Computed values

C18H14O2S2 (P-1), at 2 GPa
functional: rVV10
remark: without LO-TO splitting
highest zone-center phonon frequency: 3143 cm-1

AgI(100) deposited on ZnSnSb2(100), fit 3
functional: r2SCAN+rVV10
shortest distance across: 2.64 Å

ZnAgSrGe2 (I-4m2, #119)
functional: PET-OMat-S (machine-learned potential)
lowest optical phonon at the zone centre (negative if imaginary): 43.18 cm⁻¹

CdMgTe2 (Cm, #8), Mg on the Cd site (Mg_Cd), 2a site (0.5, 0, 0.5), most favorable growth conditions for the defect
functional: r2SCAN+rVV10 with HSE06 band edges
formation energy with Fermi level at valence band top (charge 0): 0.01 eV

SnZn2Se4 (I-4, #82), Se on the Zn site (Se_Zn), multiplicity 2, Wyckoff letter c, fractional position 0, 0.5, 0.25
functional: DD-RSH-CAM
transition level above valence band (+2/+1): 0.37 eV
transition level below conduction band (+2/+1): 1.77 eV
transition level above valence band (+1/0): 0.78 eV
transition level below conduction band (+1/0): 1.36 eV
transition level above valence band (0/-1): 1.76 eV
transition level below conduction band (0/-1): 0.38 eV

SrSi7P10 (P1, #1)
functional: r2SCAN+SOC
remark: The undoped crystal's own electrons and holes change the coefficient by 10 μV/K or more up to 10¹⁹ per cm³ at 900 K, and the second set's often at heavier doping and lower temperature too. Those values hang on the gap, and on giving electrons and holes the same relaxation time. r2SCAN usually makes a gap too narrow. HSE06 gives these bands a gap of 1.36 eV
undoped Seebeck coefficient (600 K): -568 μV/K
undoped Seebeck coefficient (900 K): -458 μV/K

NiRuTaW (Pmmm, #47)
functional: r²SCAN
volume: 14.3 Å³/atom

Ga4InN4Sb (R3m, #160)
functional: HSE06
theoretical band gap: 0.00 eV

LiHf3Re2 (P-3m1)
functional: r2SCAN, for its lowest face
surface energy: 1.75 J/m²
work function: 3.11 eV

Sn3S2Se4, neutral Se on the Sn site (Se_Sn) (next to 4 S and 2 Se) in a sheet, supercell of 27 atoms
functional: PBEsol
theoretical widest gap near the Fermi level: 0.956 eV
theoretical gap between filled and empty levels: 0.956 eV

GaAl7C2O8 (Cm, #8)
functional: SevenNet-0+D3(BJ) (machine-learned potential)
transverse speed of sound in a polycrystal: 4.085 km/s
elastic Debye temperature: 586.0 K

In2Al2BAs5 (Cm)
functional: PBEsol
hole mass (harmonic mean over directions): 0.101 m_e

Cu3GeO4 (Pmn21)
functional: r²SCAN
bulk modulus: 98 GPa

ZnRhY2 (P4/mmm, #123)
functional: r²SCAN
field gradient Vzz (Y): -0.42 ×10²¹ V/m²
field gradient Vzz (Rh): -1.57 ×10²¹ V/m²
field gradient's asymmetry (Rh): 0.03
field gradient Vzz (Zn): 1.41 ×10²¹ V/m²
field gradient's asymmetry (Zn): 0.00

ScLuSi2O7 (C2, #5)
functional: PBEsol
transverse speed of sound in a polycrystal: 3.727 km/s
elastic Debye temperature: 542.3 K

GaAgMg2Ba (I4mm, #107)
functional: r²SCAN
width of hyperbolic range: 0.00 eV
mean interband ε2 from 800 to 2500 nm: 35

Ba8As3P2 (P2/m, #10)
functional: r2SCAN+rVV10
mean Bader charge (Ba): 1.24 e
mean Bader charge (As): -1.88 e
mean Bader charge (P): -1.93 e

WAl2Sr3O9 (P-3m1, #164), temp. 600 K
functional: r²SCAN
median free path (heat carriers): 8.4 nm
median speed (heat carriers): 3.6 km/s
median lifetime (heat carriers): 2.8 ps

C12N2F10 (C2/c)
functional: r2SCAN+rVV10 shifted to the HSE06 gap
refractive index at long wavelengths: 1.89
electronic permittivity: 3.56
refractive index at 589 nm: 2.06
birefringence at long wavelengths: 0.891
birefringence at 589 nm: 1.240
onset of direct absorption at 1 per μm: 3.00 eV

GaNiBO4 (Cmcm, #63)
functional: r2SCAN+U
Curie Weiss temperature: -24 K

GaCu2Zr (P4/mmm, #123)
functional: PET-OMAD-S (machine-learned potential)
volume: 15.1 Å³/atom

ZnNi2La5 (I4/mcm, #140)
functional: r²SCAN
nearest neighbours (Ni–Ni): 2.68 Å
nearest neighbours (La–Ni): 2.92 Å
nearest neighbours (La–Zn): 3.31 Å

ZnTbB5O10 (P21/c, #14)
functional: r2SCAN shifted to the HSE06 gap
remark: 4f levels left out
onset of direct absorption at 1 per μm: 7.76 eV
theoretical onset above band gap: 0.48 eV
onset of direct absorption at 10 per μm: 8.26 eV
direct absorption at 589 nm: 0.00 per μm
efficiency of an ideal solar cell 0.5 μm thick by direct absorption: 0.0 %

InCdAsS (R3m, #160)
functional: vdW-DF2
lowest optical phonon at the zone centre (negative if imaginary): 37.10 cm⁻¹

Tl2SeO3 (C2/m, #12)
functional: HSE06
theoretical least direct gap: 3.62 eV
theoretical band gap with spin-orbit coupling: 2.93 eV
theoretical least direct gap with spin-orbit coupling: 3.47 eV

Ga3IrLa (I4mm, #107)
functional: SevenNet-0 (machine-learned potential)
lowest optical phonon at the zone centre (negative if imaginary): 52.87 cm⁻¹

AlNdSi2 (P-3m1, #164), +2.4% biaxial (0001) strain at constant perpendicular cell length
functional: HISS
net magnetic moment: 0.78 μB/atom

chalcopyrite GaInSb2
functional: r2SCAN+SOC
remark: The undoped crystal's own electrons and holes change the coefficient by 10 μV/K or more up to 10¹⁸ per cm³ at 300 K, up to 10¹⁹ at 600 K and up to 10¹⁹ at 900 K, and the second set's often at heavier doping and lower temperature too. Those values, of which some even have their sign reversed, hang on the gap, and on giving electrons and holes the same relaxation time. r2SCAN usually makes a gap too narrow. HSE06 gives these bands a gap of 0.39 eV
undoped Seebeck coefficient (300 K): -108 μV/K
undoped Seebeck coefficient (600 K): -90 μV/K
undoped Seebeck coefficient (900 K): -123 μV/K

LaPdHg (P-62m)
functional: r²SCAN
superconducting gap: 0.14 meV
London penetration depth: 71 nm
coherence length: 400 nm
Sommerfeld coefficient with phonon enhancement: 7.7 mJ/(K² mol of formula units)
states of both spins at Fermi level: 0.71 per eV per atom
plasma energy: 3.5 eV

AlHg2CuSe4 (I-4, #82), temp. 300 K
functional: r2SCAN+rVV10
frequency below which heat is carried (50%): 18 cm-1
frequency below which heat is carried (90%): 88 cm-1

Al6Ru5Mn (Immm, #71)
functional: r²SCAN
plasma frequency: 3.21 eV
rms Fermi velocity: 4.38 ×10⁵ m/s
resistivity times mean free path: 22.3 ×10⁻¹⁶ Ω m²
lowest plasma frequency: 3.06 eV
highest plasma frequency: 3.33 eV
resistivity times mean free path along best axis: 20.5 ×10⁻¹⁶ Ω m²

LiSrBS3 (Pnma), electrons
functional: HSE06+SOC
Seebeck coefficient at 600 K (doping 1e+18 per cm³): -616 μV/K
Seebeck coefficient at 600 K (doping 1e+19 per cm³): -419 μV/K
Seebeck coefficient at 600 K (doping 1e+20 per cm³): -231 μV/K
Seebeck coefficient at 600 K (doping 1e+21 per cm³): -94 μV/K